formula, space group, system, method, remark, result, lab value
PdMn₃N antiperovskite, -, -, r2SCAN, -, net spin moment 0.0 μB per atom, -
CrInO₂, C2/m, (010)-plane biaxial strain: +1.5%, r2SCAN, -, electronic DOS in a window of about ±0.4 eV centered on the Fermi energy 0.059 states/eV per atom; largest local magnetic moment (spin contribution) 2.834 μ_B; ΔE vs. the undeformed cell 5.977 meV atom⁻¹; direction-averaged in-plane stress σip (positive for tension) 5.131 GPa, -
NbRhBa₂O₆, Fm3̄m, -, r²SCAN shifted to the HSE06 gap, -, direct absorption edge (α = 10 μm⁻¹) 4.25 eV; α_dir(589 nm) 0.00 per μm; limiting efficiency of a 0.5-micrometre-thick solar cell based on the direct absorption spectrum 2.8 %, -
Al₂Zr₅C₃, R3̄m, -, r2SCAN, -, lattice parameter along the a axis 3.329 angstrom; cell parameter along the c axis 51.78 angstrom; volumetric mass density 5.474 g/cc; mean NN distance 2.442 angstrom, -
GaZnSr, C2/m, -, r2SCAN, -, atomic volume 24 A^3/atom, -
PtSrAs, P6̄m2, -, r2SCAN, -, ħω_p 4.93 eV; Fermi velocity vF (rms) 6.80 ×10⁵ m/s; product of electrical resistivity ρ and carrier mean free path λ 15.2 ×10⁻¹⁶ Ω m²; lowest plasma frequency ωp 2.07 eV; ħω_p (max) 5.85 eV; resistivity scaling figure of merit ρλ for the best axis 11.5 ×10⁻¹⁶ Ω m², -
Ni₂LiO₄, Imma, -, r²SCAN+U, -, largest local moment 0.95 μ_B; saturation magnetization 0.18 T; energy gain of the FM state over the most stable alternative spin configuration 3 meV per magnetic atom, -
double perovskite TiMgNd₂O₆, -, -, r2SCAN, -, highest polar longitudinal optical phonon frequency 685 cm^-1, -
UNCl, P4/nmm, -, r2SCAN, -, Vzz(N) 0.39 ×10²¹ V/m²; N quadrupolar asymmetry parameter ηQ 0.19; modulus of the nitrogen nuclear quadrupole coupling e²Qq/h 0.191 MHz; frequency of the uppermost N NQR line 0.153 MHz; Vzz(Cl) -1.03 ×10²¹ V/m²; Cl quadrupolar asymmetry parameter ηQ 0.01, -
Ba5Ga5Si, P-6m2, "Sb substituting for Si, 1 in 4", r2SCAN, -, lattice parameter along the a axis 5.928 angstrom; cell parameter along the c axis 10.89 angstrom; mean distance between the dopant and its 5 nearest neighbours 3.568 angstrom; ΔV_atom/V_atom 0.699 %, -
Ga₄InMgS₈, F4̄3m, -, PBEsol, -, min. optical phonon freq. at Γ (imag. as negative) 66.22 cm^-1, -
perovskite ZnKF₃, -, -, HSE06+BSE, -, lowest direct exciton binding energy 1.400 eV; optical gap (lowest bright exciton) 7.012 eV; BSE refractive index at 589 nm 1.508, refractive index 1.53 (at 589 nm)
MgBa₂As₂, Cmc2₁, -, r²SCAN+rVV10 shifted to the HSE06 gap, -, RI at 589 nm (along a) 3.49; refractive index n along [010] at λ = 589 nm 3.41; refractive index n in the crystallographic c direction at λ = 589 nm 3.56, -
alpha-IrLi₂O₃, C2/m, -, revPBE+D3, in its own antiferromagnetic order, net spin moment 0.0 μB per atom, -
Al₄Pt, C2/m, -, "r²SCAN, from the Fermi surface", -, average plasma frequency ωp 2.22 eV, -
Al₃Ir, P6₃/mmc, -, r2SCAN, -, thermal pressure coefficient along the a axis at room temperature 4.5 MPa/K; temperature derivative of thermal pressure in the b direction at room temperature 4.5 MPa/K; thermal pressure coefficient along the c axis at room temperature 3.5 MPa/K, -
GaCuCOCl₄, P1̄, S incorporated on the Cl sublattice (S_Cl), r²SCAN+rVV10, -, room-temperature linewidth of the acceptor emission band 0.49 eV, -
Zn₂Ni₄Y₂La, C2/m, -, r2SCAN, -, elastic stiffness C11 132 GPa; elastic stiffness C12 67.0 GPa; elastic stiffness C13 70.4 GPa; elastic stiffness C22 153 GPa; elastic stiffness C23 80.9 GPa; elastic stiffness C33 132 GPa, -
HfZr3Zn4, Im-3m, -, HSE06, -, min. optical phonon freq. at Γ (imag. as negative) 69.48 cm^-1, -
CrFeSe₄, C2/m, -, r²SCAN+rVV10, -, mean Bader atomic volume of iron 10.2 Å^3; mean Bader atomic volume of chromium 10.1 Å^3; mean Bader atomic volume of selenium 25.0 Å^3, -
AgCdSbS4, I-4, -, LDA, -, atomic volume 24 A^3/atom, -
Cd₂OTe, I4̄2d, -, r2SCAN, without spin-orbit coupling, calculated E_gap 0.1 eV, -
NbGaPb₂O₆, I4/m, -, r2SCAN, -, min. optical phonon freq. at Γ (imag. as negative) -45.84 cm^-1, -
CuCo₃La₄, Pmm2, -, r2SCAN, -, net spin moment 0.0 μB per atom, -
CoCa₂BaF₈, P2/m, -, r²SCAN+U, -, formation enthalpy -3.7 eV per atom, -
Mn₇SrO₁₂, Im3̄, "neutral Mn vacancy (V_Mn), Wyckoff position 8c at (0.25, 0.25, 0.25), Mn-rich limit", r²SCAN+U, -, energy of formation 5.1 eV, -
Sn₂AgTeSe₃, R3̄m, -, r²SCAN+rVV10, -, shear modulus of elasticity 8.2 GPa; modulus of elasticity 23.4 GPa; Poisson ratio 0.42; volumetric mass density 6.11 g/cc; bulk modulus of elasticity 49.8 GPa, -
AmBr2, Pnma, -, r²SCAN+rVV10, -, electron DOS effective mass 0.22 m0; conduction band effective density of states Nc at room temperature 2.6e+18 cm^-3; CB1–CB2 separation within the CBM spin channel 0.05 eV; absolute energy difference between the majority- and minority-spin conduction band edges 0.51 eV; hole effective mass 19 m0; DOS effective mass m*_DOS (holes) 8.2 m0, -
MnAu5, Cmmm, -, r2SCAN, -, bulk modulus K 143 GPa, -
Co₄MnNb, F4̄3m, -, r2SCAN, -, "CIELAB lightness 80; CIELAB a* 2; CIELAB b* (+ yellow, − blue) 2; C*ab 3", -
Ge/Al0.4375Ga0.5625As0.5P0.5 on GaAs(110), -, -, HSE06+SOC, this method failed a lab check: barrier for electrons, conduction band offset of Al₀.₄₃₇₅Ga₀.₅₆₂₅As₀.₅P₀.₅ with respect to Ge 0.238 eV, -
CoFr₄O₄, C2/m, -, r²SCAN+U+rVV10, -, NN Co–O separation 1.80 angstrom; NN Fr–O separation 2.93 angstrom, -